Compound; Symmetry; Case; Theory; Remark; Theoretical band gap [eV]; lab value
RbMoBr6; R-3m; -; r2SCAN+rVV10; -; 0.13; -
rubidium bismuth fluoride Rb3Bi2F9; P-3m1; -; HSE06 hybrid DFT; -; 5.29; -
HO3RbTe; P1; -; GW (G0W0 from r2SCAN); -; 6.26; -
cesium lithium fluoride Cs3LiF4; I-43m; -; r2SCAN meta-GGA; -; 6.58; -
BrH2Tb; R-3m; -; GW (G0W0 from r2SCAN); 4f levels left out; 3.29; -
potassium scandium tin sulfide KScSn2S6; C2/m; -; G0W0 with spin-orbit coupling; -; 3.01; -
tetragonal LaOCl; P4/nmm; -; r2SCAN meta-GGA; -; 4.59; -
SrMgF4 (strontium magnesium fluoride); Cmcm; -; HSE06 hybrid DFT; -; 8.69; -
AlB2-type yttrium diboride; P6/mmm; at a pressure of 6 GPa; DFT-LDA; -; 0.00; YB2 (P6/mmm) at ambient pressure: band gap 0 eV (metallic, no gap)
rutile MgF2; P42/mnm; at 3 GPa; HSE06 hybrid DFT; -; 9.60; MgF2 (P42/mnm) at ambient pressure: band gap 12.2 eV
KBaIrH6; P4/nmm; -; r2SCAN meta-GGA; -; 3.24; -
B3 beryllium telluride; -; (001) biaxial strain, ε = +1.6%; GW (G0W0 from PBE); -; 2.58; unstrained BeTe (zinc blende, F-43m): band gap 2.8 eV (300 K, indirect, optical reflection)
GaHfS4Cl; Pmmn; -; HSE06 hybrid DFT; -; 1.63; -
Na9(N3)I8; Immm; -; DFT (PBE); -; 3.55; -
wurtzite zinc oxide; P63mc; at a pressure of 5 GPa; GW (G0W0 from PBE); -; 1.88; ZnO (wurtzite, P63mc) at ambient pressure: band gap 3.2 eV
cerium zirconium nitride CeZr2N4; R-3m; -; HSE06 hybrid DFT; -; 2.19; -